DFT results

| crystal | symmetry | functional | result |
|---|---|---|---|
| orthorhombic Sr2IrPtN2 | Pmmm | DFT-PBEsol | volume of the unit cell 109.3 Å³; number of formula units Z 1 |
| triclinic (C4H5O2N3)(NH3) | P1 | HSE06+D3 | volume of the unit cell (18 atoms) 159.3 Å³; volume per atom 8.850 Å³ |